CrB-type NiB(010)/trirutile MgSb₂O₆(100) interface / r2SCAN+rVV10 (remark: this method failed a lab check: work of separation) / ideal work of separation: 1.19 J/m^2
Cs₂PbCd₂S₄ (No. 12) / r2SCAN+rVV10 shifted to the HSE06 gap / n_∞: 2.32 / electronic dielectric constant: 5.40 / n at 589 nm: 2.48 / Δn (long-wavelength limit): 0.067 / birefringence at 589 nm: 0.080 / Abbe value: 11
Nd3Ir4Sn13 (Pm-3n), 193Ir Mössbauer spectrum / DFT (r2SCAN) / Ir isomer shift relative to Ir metal: -0.60 mm/s
Sr₂SnBiN (No. 123) / r2SCAN+rVV10 (remark: metallic, and in good metals electrons carry most of the heat) / B/G: 1.65 / compressional wave velocity: 3.88 km s⁻¹ / transverse speed of sound: 2.25 km s⁻¹ / average acoustic velocity: 2.49 km s⁻¹ / Debye temperature: 251 K / minimum lattice thermal conductivity: 0.53 W/(m K)
C₈H₁₆O₆S₄Sn (No. 15) / r2SCAN+rVV10 / E_above_hull: 171 meV per atom / cohesive energy: 4.23 eV per atom / ρ_calc: 2.00 g/cm³ / formation enthalpy with spin-orbit coupling: -0.459 eV per atom
Na2AgP (Cmcm) / DSH / calculated VBM–CBM gap: 1.5 eV
CrNiP₂ (No. 26) / DFT (r2SCAN) / principal component of the electric field gradient at the chromium site: 3.89 ×10²¹ V/m² / asymmetry parameter of the electric field gradient at Cr: 0.90 / modulus of the chromium nuclear quadrupole coupling e²Qq/h: 14.1 MHz / highest Cr NQR frequency: 7.94 MHz / principal component of the electric field gradient at the nickel site: 0.81 ×10²¹ V/m² / asymmetry parameter of the electric field gradient at Ni: 0.46
Ag3TaS4 (P-43m), P on S's site / hybrid DFT (HSE06) (remark: further charges may be stable) / ε(0/-) − E_v: 1.00 eV / E_c − ε(0/-): 1.78 eV
PtGe₃P₂ (No. 1) / DFT (r2SCAN) / bulk modulus B_0: 114 GPa
Sr₀.₅Pb₀.₅ZrO₃/SrHfO₃ interface, coherently strained to (001)-oriented PbZr₀.₅Hf₀.₅O₃ / a dielectric-dependent hybrid+SOC / VBO (Sr₀.₅Pb₀.₅ZrO₃ − SrHfO₃): 1.257 eV / calculated band gap E_g of Sr₀.₅Pb₀.₅ZrO₃: 4.314 eV / calculated band gap E_g of SrHfO₃: 6.403 eV
film of tetragonal InGaAs₂(001) [zincblende (100)] on tetragonal ZnGeAs₂(100), coincidence cell 3 / hybrid DFT (HSE06) (remark: not checked against measurements) / VBO (InGaAs₂ − ZnGeAs₂): -0.03 eV / CBO (InGaAs₂ − ZnGeAs₂): -0.49 eV
NaLaCu₂P₂ (No. 164) / DFT (r2SCAN) / density of states at the Fermi level: 0.11 per eV per atom
CaGeSi (C2/m) / DFT (r2SCAN) / average volume per atom: 23 A^3/atom
Sr₁₅Cu₈Ir₈VO₄₈ (No. 1) / r2SCAN+U (remark: the magnetic order is undecided) / site magnetic moment (max.): 1.12 μ_B / magnetization: 0.04 T / FM stabilisation energy against the most favourable competing order: -19 meV per magnetic atom
Mg₂TeS (No. 156) / r2SCAN+rVV10 / principal component of the electric field gradient at the tellurium site: 11.2 ×10²¹ V/m² / asymmetry parameter of the electric field gradient at Te: 0.00 / principal component of the electric field gradient at the sulfur site: -2.59 ×10²¹ V/m² / asymmetry parameter of the electric field gradient at S: 0.00 / modulus of the sulfur nuclear quadrupole coupling e²Qq/h: 4.35 MHz / highest S NQR frequency: 2.17 MHz
NaV2O6H (C2/c) / DFT (r2SCAN) / O–H nearest-neighbor distance: 1.20 Å / V–O nearest-neighbor distance: 1.61 Å / Na–O nearest-neighbor distance: 2.26 Å
UWB₄ (No. 65), +3% (001) biaxial strain, out-of-plane dimension fixed / hybrid DFT (HSE06) / calculated VBM–CBM gap: 0.0 eV
Y₃Mg₃CuAgGa (No. 174) / DFT (r2SCAN) / average volume per atom: 22 A^3/atom
K2SiP2 (Ibam) / DFT (PBEsol) / softest optical mode frequency at q = 0 (negative if unstable): 82.92 cm⁻¹ / mean clamped-ion dielectric constant: 5.656 / orientationally averaged refractive index in the long-wavelength limit: 2.378
CaTi₂O₂(PO₄)₂ (No. 43) / r2SCAN shifted to the HSE06 gap / n_∞: 1.91 / electronic dielectric constant: 3.65 / n at 589 nm: 1.95 / Δn (long-wavelength limit): 0.208 / birefringence at 589 nm: 0.236 / Abbe value: 29
Sc₂Rh₄GaSn (No. 166) / DFT (r2SCAN) / Rh-site μ_spin magnitude (incl. SOC): 0.13 μ_B / spin contribution to the total magnetic moment with SOC: 0.55 μB per formula unit
Rb₂HgTe (No. 225) / hybrid DFT (HSE06) / calculated VBM–CBM gap: 2.6 eV
cubic perovskite BaMoO₃ (No. 221) / hybrid DFT (HSE06) / density of electronic states g(E) within roughly 0.2 eV on either side of the Fermi level: 0.318 states/eV per atom
NaTaSiO₅ (No. 15) / DFT (r2SCAN) / ΔE_f: -3.0 eV per atom
La₂MgS₃ (No. 164) / DFT (r2SCAN) / average QTAIM charge of La: 1.55 e / average QTAIM charge of Mg: 1.71 e / average QTAIM charge of S: -1.61 e
AgNi2VSe4 (P-42m) / DFT (r2SCAN) / maximum spin moment within an atomic sphere: 0.76 μ_B
BaWF7 (P21/m) / r2SCAN+U / total magnetic moment per atom: 0.1 μB per atom
amorphous Si77H12N11 at 2.346 g/cm³ / r2SCAN+rVV10 (remark: a learned potential made the glass) / c_v (harmonic, 100 K): 0.285 J g⁻¹ K⁻¹ / c_v (harmonic, 150 K): 0.454 J g⁻¹ K⁻¹ / c_v (harmonic, 200 K): 0.587 J g⁻¹ K⁻¹ / c_v (harmonic, 250 K): 0.686 J g⁻¹ K⁻¹ / c_v (harmonic, 300 K): 0.758 J g⁻¹ K⁻¹ / c_v (harmonic, 400 K): 0.853 J g⁻¹ K⁻¹
Sr2AlVO6 (Fm-3m) / N12 / second-order elastic constant C44: 142.4 GPa / Poisson's ratio from the Hill-averaged bulk and shear moduli: 0.238 / longitudinal sound speed in the polycrystalline material: 8.001 km s⁻¹ / S-wave velocity of the polycrystalline material: 4.692 km s⁻¹ / Debye temperature Θ_D from the average sound velocity: 702.0 K
La₃Mg₇Ge₄ (No. 12) / DFT (r2SCAN) / bare conduction-electron plasma energy E_p: 1.91 eV / smallest principal Drude plasma energy ħω_p: 1.72 eV / lowest plasmon excitation energy: 13.12 eV / α_s (opaque sample): 46 % / VLT (10 nm film): 22 % / spectral width of the indefinite-permittivity range: 0.00 eV
MgPdRh₂O₆ (No. 65) / DFT (r2SCAN) / average volume per atom: 11 A^3/atom
NaScZrO₄ (No. 26) / hybrid DFT (HSE06) / calculated VBM–CBM gap: 5.5 eV